Computed values

Within PBE0, K2BiIO6 [Fm-3m] is found to have a unit cell volume (40 atoms) of 584.1 Å³ and a volume per atom of 14.60 Å³.
CaYCo2Ga [Imm2] was studied in TM, where its unit cell volume equals 180.1 Å³, its number of atoms in the cell equals 10 and its volume per atom equals 18.01 Å³.
cubic Laves phase ZrIr$_{2}$ was studied in PET-OMAD-S (machine-learned potential), where its unit cell volume (Z = 8) equals 396.3 Å³.
Within r2SCAN+rVV10, Ac$_{3}$SnS$_{3}$ [C2] is found to have a unit cell volume (28 atoms) of 804.2 Å³ and a volume per atom of 28.72 Å³.
chalcopyrite CuGaS$_{2}$ was studied in DFT-r2SCAN, where its unit cell volume (Z = 4) equals 297.6 Å³ and its volume per atom equals 18.60 Å³.
Within DFT-r2SCAN, Sr$_{2}$BiAlO$_{5}$ [P2$_{1}$] is found to have a unit cell volume (Z = 2) of 284.0 Å³ and a volume per atom of 15.78 Å³.
Zn$_{2}$GeN$_{2}$ [P3m1] was studied in DFT-r2SCAN, where its unit cell volume (5 atoms) equals 67.20 Å³.
Within DFT-r2SCAN, CaAg$_{2}$In [Fm-3m] is found to have a unit cell volume of 343.5 Å³ and a number of formula units Z of 4.
Nb$_{2}$Fe$_{3}$Cu [P6$_{3}$/mmc] was studied in DFT-r2SCAN, where its unit cell volume equals 161.8 Å³ and its number of formula units Z equals 2.
Within DFT-PBEsol, AlGaS2Se [Cc] is found to have a unit cell volume of 486.2 Å³ and a number of formula units Z of 4.
Within DFT-r2SCAN, Ca$_{3}$Cu$_{2}$Ga$_{2}$ [Pbcm] is found to have a unit cell volume (Z = 4) of 614.9 Å³.
Within BEEF-vdW, Mn$_{2}$Pt$_{3}$Zn [P-3m1] (remark: not the ground state) is found to have a unit cell volume (12 atoms) of 183.0 Å³.